Calculated properties

TlAg2CuF8 [I-4] | hybrid DFT (HSE06) | largest absolute integrated magnetization in any Cu atomic sphere: 0.81 Bohr magnetons | largest absolute integrated magnetization in any Ag atomic sphere: 0.57 Bohr magnetons
NiInGaO4 [Imma, No. 74] | hybrid DFT (HSE06) | largest absolute integrated magnetization in any Ni atomic sphere: 1.71 Bohr magnetons
Na3PaHf2S6 [C2/m, No. 12] | hybrid DFT (HSE06) | largest absolute integrated magnetization in any Pa atomic sphere: 0.87 Bohr magnetons | largest absolute integrated magnetization in any Hf atomic sphere: 0.27 Bohr magnetons
K3Na2TeO6 [C2/m] | hybrid DFT (HSE06) | largest absolute integrated magnetization in any O atomic sphere: 0.26 Bohr magnetons
CuCoPu2O8 [Cmmm, No. 65] | hybrid DFT (HSE06) | largest absolute integrated magnetization in any Co atomic sphere: 2.53 Bohr magnetons | largest absolute integrated magnetization in any Pu atomic sphere: 2.00 Bohr magnetons | largest absolute integrated magnetization in any Cu atomic sphere: 0.74 Bohr magnetons | largest absolute integrated magnetization in any O atomic sphere: 0.11 Bohr magnetons
NaTlIrF6 [P-31c, No. 163] | hybrid DFT (HSE06) | largest absolute integrated magnetization in any Ir atomic sphere: 0.55 Bohr magnetons
Mg14NiFeO16 [P4/mmm, No. 123] | hybrid DFT (HSE06) | largest absolute integrated magnetization in any Fe atomic sphere: 3.44 Bohr magnetons | largest absolute integrated magnetization in any Ni atomic sphere: 1.69 Bohr magnetons
Ba2AgF6 [Cmce, No. 64] | hybrid DFT (HSE06) | largest absolute integrated magnetization in any Ag atomic sphere: 0.60 Bohr magnetons | largest absolute integrated magnetization in any F atomic sphere: 0.11 Bohr magnetons
AlRuF6 [R-3, No. 148] | hybrid DFT (HSE06) | largest absolute integrated magnetization in any Ru atomic sphere: 0.67 Bohr magnetons
Tl-2212 (Tl2Ba2CaCu2O8) | hybrid DFT (HSE06) | largest absolute integrated magnetization in any Cu atomic sphere: 0.65 Bohr magnetons
Eu2BiFeO7 [Imma, No. 74] | hybrid DFT (HSE06) | largest absolute integrated magnetization in any Eu atomic sphere: 5.91 Bohr magnetons | largest absolute integrated magnetization in any Fe atomic sphere: 4.05 Bohr magnetons | largest absolute integrated magnetization in any O atomic sphere: 0.22 Bohr magnetons
Tl2FeTiO6 [R3, No. 146] | hybrid DFT (HSE06) | largest absolute integrated magnetization in any Fe atomic sphere: 4.03 Bohr magnetons | largest absolute integrated magnetization in any Tl atomic sphere: 0.18 Bohr magnetons
KYbFeO3 [Cmcm] | hybrid DFT (HSE06) | largest absolute integrated magnetization in any Fe atomic sphere: 3.14 Bohr magnetons | largest absolute integrated magnetization in any Yb atomic sphere: 0.97 Bohr magnetons | largest absolute integrated magnetization in any O atomic sphere: 0.14 Bohr magnetons
CsNiSbCl6 [P312, No. 149] | hybrid DFT (HSE06) | largest absolute integrated magnetization in any Ni atomic sphere: 1.70 Bohr magnetons
RbMgVI6 [C2, No. 5] | hybrid DFT (HSE06) | largest absolute integrated magnetization in any V atomic sphere: 1.98 Bohr magnetons
Cu3SiO4 [I-42m] | hybrid DFT (HSE06) | largest absolute integrated magnetization in any Cu atomic sphere: 0.64 Bohr magnetons
PbMnF4 [C2/c, No. 15] | hybrid DFT (HSE06) | largest absolute integrated magnetization in any Mn atomic sphere: 4.25 Bohr magnetons
FrFeI3 [C2/c] | hybrid DFT (HSE06) | largest absolute integrated magnetization in any Fe atomic sphere: 3.64 Bohr magnetons
Rh2O2F3 [C2/c, No. 15] | hybrid DFT (HSE06) | largest absolute integrated magnetization in any Rh atomic sphere: 0.24 Bohr magnetons | largest absolute integrated magnetization in any O atomic sphere: 0.18 Bohr magnetons
Ba6AgTe2I3 [C2/m, No. 12] | hybrid DFT (HSE06) | largest absolute integrated magnetization in any Ag atomic sphere: 0.21 Bohr magnetons | largest absolute integrated magnetization in any Ba atomic sphere: 0.10 Bohr magnetons
ordered K0.5Li0.5RuO4 [C2/m, No. 12] | hybrid DFT (HSE06) | largest absolute integrated magnetization in any Ru atomic sphere: 0.38 Bohr magnetons | largest absolute integrated magnetization in any O atomic sphere: 0.11 Bohr magnetons
MgRuPtSn [Pmmm, No. 47] | hybrid DFT (HSE06) | largest absolute integrated magnetization in any Ru atomic sphere: 0.20 Bohr magnetons